DFT results

* K2Tl2P2S6 in C2/m, no. 12: r2SCAN+rVV10 shifted to the HSE06 gap static refractive index n(0) 2.24, high-frequency relative permittivity 5.04, n(589 nm) 2.36, static electronic birefringence 0.138, Δn at 589 nm 0.176, constringence 14
* LiTiO(AsO4) in Pnma: r2SCAN shifted to the HSE06 gap static refractive index n(0) 1.88, high-frequency relative permittivity 3.54, n(589 nm) 1.92, static electronic birefringence 0.168, Δn at 589 nm 0.183, constringence 35
* AmVO4 in Fddd: r2SCAN shifted to the HSE06 gap static refractive index n(0) 2.07, high-frequency relative permittivity 4.28, n(589 nm) 2.13, static electronic birefringence 0.147, Δn at 589 nm 0.158, constringence 21
* sodium gold sulfide (NaAuS) in Ccce, no. 68: r2SCAN shifted to the HSE06 gap static refractive index n(0) 2.28, high-frequency relative permittivity 5.21, n(589 nm) 2.41, static electronic birefringence 0.069, Δn at 589 nm 0.097, constringence 13
* NiTi4O4(PO4)4 in P21/c: r2SCAN+U shifted to the HSE06 gap static refractive index n(0) 1.92, high-frequency relative permittivity 3.67, n(589 nm) 1.99, static electronic birefringence 0.113, Δn at 589 nm 0.125, direct optical absorption onset E_onset at 1 μm⁻¹ 2.62 eV
* sodium silver yttrium chloride (NaAg2YCl6) in R3, no. 146: r2SCAN+rVV10 shifted to the HSE06 gap static refractive index n(0) 1.81, high-frequency relative permittivity 3.27, n(589 nm) 1.84, static electronic birefringence 0.011, Δn at 589 nm 0.011, constringence 35
* francisite-type BiCu3O2(SeO3)2Br: r2SCAN+rVV10 shifted to the HSE06 gap static refractive index n(0) 2.05, high-frequency relative permittivity 4.21, n(589 nm) 2.12, static electronic birefringence 0.079, Δn at 589 nm 0.103, constringence 17
* Cs(H3PO4)(H2PO4) in P21/c, no. 14: r2SCAN shifted to the HSE06 gap static refractive index n(0) 1.51, high-frequency relative permittivity 2.28, n(589 nm) 1.52, static electronic birefringence 0.029, Δn at 589 nm 0.030, constringence 86
* RbKFeBr4 in P-1: r2SCAN+U+rVV10 shifted to the HSE06 gap static refractive index n(0) 1.71, high-frequency relative permittivity 2.92, n(589 nm) 1.74, static electronic birefringence 0.020, Δn at 589 nm 0.021, constringence 30
* thallium actinium uranium sulfide (Tl3Ac3US8) in R-3m, no. 166: r2SCAN+rVV10 shifted to the HSE06 gap static refractive index n(0) 2.21, high-frequency relative permittivity 4.88, n(589 nm) 2.29, static electronic birefringence 0.055, Δn at 589 nm 0.073, direct optical absorption onset E_onset at 1 μm⁻¹ 2.68 eV
* Ag3Bi3TiSe8 in R-3m: r2SCAN shifted to the HSE06 gap with spin–orbit coupling static refractive index n(0) 4.59, high-frequency relative permittivity 21.0, n(589 nm) 4.94, static electronic birefringence 0.960, Δn at 589 nm 0.219, direct optical absorption onset E_onset at 1 μm⁻¹ 0.86 eV
* C9H20N2O4 in Cmc21, no. 36: r2SCAN+rVV10 shifted to the HSE06 gap static refractive index n(0) 1.57, high-frequency relative permittivity 2.47, n(589 nm) 1.58, static electronic birefringence 0.075, Δn at 589 nm 0.080, constringence 65
* RbFe2PdCl8 in C2/m: r2SCAN+U+rVV10 shifted to the HSE06 gap static refractive index n(0) 2.06, high-frequency relative permittivity 4.23, static electronic birefringence 0.391, Δn at 589 nm 1.939, direct optical absorption onset E_onset at 1 μm⁻¹ 1.56 eV, calculated offset of the absorption onset above the band gap 0.03 eV
* Na2Li2TiS4 in I-42m: r2SCAN shifted to the HSE06 gap static refractive index n(0) 1.94, high-frequency relative permittivity 3.77, n(589 nm) 2.03, static electronic birefringence 0.040, Δn at 589 nm 0.049, constringence 14
* cesium bismuth magnesium telluride (CsBiMgTe3) in P21/m, no. 11: r2SCAN+rVV10 shifted to the HSE06 gap static refractive index n(0) 2.84, high-frequency relative permittivity 8.07, n(589 nm) 3.50, static electronic birefringence 0.335, Δn at 589 nm 0.884, direct optical absorption onset E_onset at 1 μm⁻¹ 2.25 eV
* lanthanum yttrium telluride (LaYTe3) in Pnma, no. 62: r2SCAN shifted to the HSE06 gap with spin–orbit coupling static refractive index n(0) 3.21, high-frequency relative permittivity 10.3, n(589 nm) 3.71, static electronic birefringence 0.055, Δn at 589 nm 0.146, direct optical absorption onset E_onset at 1 μm⁻¹ 1.04 eV
* NaLi2SbBr6 in R3, no. 146: r2SCAN shifted to the HSE06 gap with spin–orbit coupling static refractive index n(0) 2.09, high-frequency relative permittivity 4.35, n(589 nm) 2.21, static electronic birefringence 0.029, Δn at 589 nm 0.037, constringence 11
* Na3B5O8S in P21/c, no. 14: r2SCAN shifted to the HSE06 gap static refractive index n(0) 1.63, high-frequency relative permittivity 2.67, n(589 nm) 1.65, static electronic birefringence 0.054, Δn at 589 nm 0.056, constringence 47
* C8H6N3NaO2 in C2/c, no. 15: r2SCAN+rVV10 shifted to the HSE06 gap static refractive index n(0) 1.78, high-frequency relative permittivity 3.15, n(589 nm) 1.83, static electronic birefringence 0.149, Δn at 589 nm 0.166, constringence 20
* Li10N3I in P-6m2: r2SCAN shifted to the HSE06 gap static refractive index n(0) 2.13, high-frequency relative permittivity 4.56, n(589 nm) 2.30, static electronic birefringence 0.003, Δn at 589 nm 0.031, direct optical absorption onset E_onset at 1 μm⁻¹ 2.95 eV
* lithium iron molybdenum oxide (Li2Fe2Mo3O12) in Pbcn, no. 60: r2SCAN+U shifted to the HSE06 gap static refractive index n(0) 1.96, high-frequency relative permittivity 3.83, n(589 nm) 2.04, static electronic birefringence 0.033, Δn at 589 nm 0.050, direct optical absorption onset E_onset at 1 μm⁻¹ 2.72 eV
* sodium cadmium titanium oxide (Na2CdTiO4) in I-4, no. 82: r2SCAN shifted to the HSE06 gap static refractive index n(0) 1.77, high-frequency relative permittivity 3.14, n(589 nm) 1.81, static electronic birefringence 0.017, Δn at 589 nm 0.019, constringence 32
* C14H16O2 in P21: r2SCAN+rVV10 shifted to the HSE06 gap static refractive index n(0) 1.71, high-frequency relative permittivity 2.93, n(589 nm) 1.74, static electronic birefringence 0.123, Δn at 589 nm 0.138, constringence 36
* indium gallium fluoride (In3GaF6) in Fmmm, no. 69: r2SCAN shifted to the HSE06 gap static refractive index n(0) 2.17, high-frequency relative permittivity 4.73, n(589 nm) 2.65, static electronic birefringence 0.552, Δn at 589 nm 1.417, direct optical absorption onset E_onset at 1 μm⁻¹ 1.85 eV